Computed values

AsCaMgSbSr (Cmc2₁, orthorhombic) by r²SCAN+rVV10 → unit cell volume 586.2 Å³, number of atoms in the cell 20
As₃Te₆Y (P2₁/m, monoclinic) by r²SCAN+rVV10 → unit cell volume (20 atoms) 600.6 Å³, volume per atom 30.03 Å³